Simulation summary

According to r²SCAN, Sr2PtGe2 (space group C2/m) has a DOS at the Fermi level (SOC included) of 0.36 per eV per atom.